Computed values

| Formula | Symmetry | Functional | Result |
|---|---|---|---|
| CdI2-type MgI2 | P-3m1 | PET-OMAD-S+D3(BJ) (machine-learned potential) | unit cell volume 92.99 Å³; number of formula units Z 1 |
| tetragonal Y$_2$Pd$_{12}$BiSb | I4/mmm | PET-OMAD-S (machine-learned potential) | unit cell volume 526.8 Å³; number of atoms in the cell 32 |
| monoclinic Co$_3$PdSe$_4$S$_4$ | C2/m | r2SCAN+rVV10 | unit cell volume (Z = 2) 405.9 Å³ |
| cubic PbZn$_3$Se$_4$ | P$\bar{4}$3m | HSE06 hybrid DFT | unit cell volume 215.8 Å³; number of atoms in the cell 8; volume per atom 26.97 Å³ |
| Nb3Au2 | I4/mmm | PET-OMAD-S (machine-learned potential) | unit cell volume (10 atoms) 172.4 Å³ |
| ErCr4Al8 | I4/mmm | DFT (PBEsol) | unit cell volume (26 atoms) 394.2 Å³; volume per atom 15.16 Å³ |
| orthorhombic VWB$_2$ | Imm2 | r2SCAN meta-GGA | unit cell volume 84.04 Å³; number of formula units Z 2; volume per atom 10.51 Å³ |
| CaNi4O8 | R-3m | HISS | unit cell volume (hexagonal axes, 39 atoms) 457.0 Å³ |
| rhombohedral AgCuI$_2$ | R$\bar{3}$m | PET-OMat-S (machine-learned potential) | unit cell volume (hexagonal axes, 12 atoms) 312.9 Å³ |
| cubic In$_2$Ti$_2$O$_7$ | Fd$\bar{3}$m | HSE06 hybrid DFT | unit cell volume 975.0 Å³; number of atoms in the cell 88 |
| rhombohedral Lu$_3$AsSe$_3$ | R3m | DFT (PBEsol) | unit cell volume (hexagonal axes, 21 atoms) 477.8 Å³ |
| monoclinic FePdSb$_6$ | C2/m | r2SCAN+rVV10 | unit cell volume (32 atoms) 780.5 Å³ |
| InGaAl2Se6 | R3, No. 146 | PET-OMat-S (machine-learned potential) | unit cell volume (hexagonal axes) 682.8 Å³; number of atoms in the cell 30; volume per atom 22.76 Å³ |
| MoP | P-6m2 | WC | unit cell volume (2 atoms) 28.46 Å³; volume per atom 14.23 Å³ |
| monoclinic Sc$_2$Mn$_3$Al | C2 | r2SCAN meta-GGA | unit cell volume 211.8 Å³; number of atoms in the cell 12 |
| orthorhombic K$_2$PtP$_2$ | Cmcm | DFT (PBE) | unit cell volume (Z = 4) 546.4 Å³ |
| trirutile-type NiTa$_2$O$_6$ | - | r2SCAN+U | unit cell volume 203.9 Å³; number of atoms in the cell 18 |
| tetragonal W$_4$Ag | I4/m | EAM (force field) | unit cell volume (10 atoms) 165.2 Å³ |
| HfSnO4 | Pmma | DFT (PBEsol) | unit cell volume (12 atoms) 244.0 Å³ |
| triclinic NiBrCl$_2$ | P$\bar{1}$ | r2SCAN+rVV10 | unit cell volume 191.4 Å³; number of formula units Z 2; volume per atom 23.93 Å³ |
| Dy2O3 | P6322 | r2SCAN meta-GGA | unit cell volume 151.9 Å³; number of formula units Z 2 |
| Cs2HfSe3 | Cmcm | HSE06 hybrid DFT | unit cell volume (24 atoms) 912.1 Å³; volume per atom 38.01 Å³ |
| tetragonal Mg$_2$TiRh$_4$In | P4/mmm | r2SCAN meta-GGA | unit cell volume (Z = 1) 120.1 Å³; volume per atom 15.01 Å³ |
| hexagonal ZrPdGe | P$\bar{6}$m2 | SCAN+rVV10 | unit cell volume 50.56 Å³; number of formula units Z 1 |